Calculated properties

DFT (PBEsol) run on Heusler ScCu2Ga [Fm-3m] finished: unit-cell volume = 226.6 Å³, number of atoms in the cell = 16
DFT (r2SCAN) run on B-type neodymium oxide [C2/m] finished: unit cell volume (Z = 6) = 473.7 Å³